First-principles data

Crystal  Space group  Method  Result
LaTa2Ge2 (lanthanum tantalum germanide)  I4/mmm, no. 139  DFT (r2SCAN)  states at Fermi level with spin-orbit coupling 0.33 per eV per atom
NiSbO2  R-3m  r²SCAN+U  magnetic moment 0.00 μB/atom